Computed values

* film of thallium(0001) (P6$_3$/mmc) on In$_5$Cl$_9$(10$\bar{1}$1) (R$\bar{3}$c): r2SCAN+rVV10 (remark: this method failed a lab check: work of separation) work of separation per unit area 0.228 J/m2
* film of gallium antimonide (110) (F$\bar{4}$3m) on hafnium silicate (100) (I4$_1$/amd): r2SCAN+rVV10 work of separation per unit area 0.69 J/m2, shortest interatomic distance across the interface 2.06 Å, interface dipole 0.01 eV